Calculated properties

scandium zirconium tantalum nitride Sc2ZrTaN5 (#2) by r2SCAN => energy relative to the most stable decomposition products 29 meV per atom, cohesive energy 6.86 eV/atom
Zn2SiS4 (#20) by r2SCAN => energy relative to the most stable decomposition products 62 meV per atom
KN3H (#1) by HSE06 => energy relative to the most stable decomposition products 37 meV per atom
barium bismuth ruthenium oxide BaBi2Ru8O24 (#11) by r2SCAN+rVV10 (remark: with spin-orbit coupling) => energy relative to the most stable decomposition products 41 meV per atom
Li3BiTe3 (R-3) by r2SCAN+rVV10 (remark: with spin-orbit coupling) => energy relative to the most stable decomposition products 76 meV per atom
scandium chromium fluoride ScCrF5 (#15) by r2SCAN+U => energy relative to the most stable decomposition products 30 meV per atom
tungsten manganese silicide W2Mn3Si (#194) by r2SCAN (remark: with spin-orbit coupling) => energy relative to the most stable decomposition products 56 meV per atom
copper scandium zirconium nitride CuSc7Zr8N16 (#164) by r2SCAN => energy relative to the most stable decomposition products 30 meV per atom, total density of states (TDOS) at E_F 0.19 per eV per atom
Sc-Ni compound Sc5Ni3 (#130) by r2SCAN => energy relative to the most stable decomposition products 37 meV per atom, total density of states (TDOS) at E_F 0.77 per eV per atom
niobium tungsten rhenium nitride Nb2WRe5N12 (#38) by r2SCAN => energy relative to the most stable decomposition products 19 meV per atom, total density of states (TDOS) at E_F 0.34 per eV per atom
Pb12O17 (P2/m) by r2SCAN => energy relative to the most stable decomposition products 14 meV per atom
iron rhodium silicide FeRh4Si2 (#166) by r2SCAN => energy relative to the most stable decomposition products -1 meV per atom
cesium potassium gold bromide Cs4KAu4Br (#123) by r2SCAN+rVV10 (remark: with spin-orbit coupling) => energy relative to the most stable decomposition products 32 meV per atom
InGaAsP (#160) by r2SCAN+rVV10 => energy relative to the most stable decomposition products 43 meV per atom, cohesive energy 3.47 eV/atom